[AM05] hexagonal Zn2Sr2Sb2O (space group P63/mmc): unit-cell volume = 335.1 Å³, number of atoms in the cell = 14
[r2SCAN] Fe4Pd15Te (space group P4/mmm): unit-cell volume = 297.4 Å³, number of atoms in the cell = 20, volume per atom = 14.87 Å³
[SG4] cubic RuHf3CN3 (space group Pm-3m): unit-cell volume (Z = 1) = 89.38 Å³, volume per atom = 11.17 Å³
[HSE06] W2NiIr3Co2 (space group Pm) (remark: doubtful: the cells may be in different spin or electronic states, so their differences needn't come from the stated change): unit-cell volume (8 atoms) = 103.6 Å³
[HSE06] rhombohedral NiMgO3 (space group R-3): unit-cell volume (hexagonal axes) = 276.3 Å³, number of formula units Z = 6, volume per atom = 9.210 Å³
[r2SCAN] monoclinic Al3Mg2Si2 (space group C2/m): unit-cell volume (14 atoms) = 246.1 Å³
[PET-OMat-S+D3(BJ) (machine-learned potential)] triclinic HfAg2BaSeS3 (space group P1): unit-cell volume = 201.1 Å³, number of atoms in the cell = 8
[r2SCAN+rVV10] monoclinic Ge6SiAs4 (space group Cm): unit-cell volume = 501.2 Å³, number of formula units Z = 2
[HSE06] ZrAlGa2 (space group P4/mmm): unit-cell volume = 68.40 Å³, number of atoms in the cell = 4
[MACE-MPA-0 (machine-learned potential)] tetragonal AlTlRh4Sc2 (space group P4/mmm): unit-cell volume = 129.1 Å³, number of atoms in the cell = 8
[PET-MAD-S 1.6 (machine-learned potential)] tetragonal SnSi3 (space group P-4m2): unit-cell volume = 188.0 Å³, number of formula units Z = 2
[LDA] trigonal U2SbN2 (space group P-3m1) (remark: doubtful): unit-cell volume = 87.60 Å³, number of formula units Z = 1, volume per atom = 17.52 Å³